{"compound": "tetragonal Ti5GaSi2", "space_group": "I4/mcm", "method": "DFT (r2SCAN)", "shear modulus [GPa]": 83.3, "modulus of elasticity in tension [GPa]": 206, "ν": 0.24, "D_calc [g/cm³]": 4.81, "bulk modulus [GPa]": 128, "A^U": 0.34}
{"compound": "Gd6BCl12", "space_group": "R-3", "method": "r2SCAN+rVV10 shifted to the HSE06 gap", "calculated absorption onset relative to the band gap [eV]": 0.20, "direct absorption edge (α = 10 μm⁻¹) [eV]": 0.62, "optical absorption coefficient for vertical transitions at a wavelength of 589 nm [per μm]": 18, "theoretical maximum power conversion efficiency of a 0.5 μm thick solar cell from direct absorption [%]": 5.0}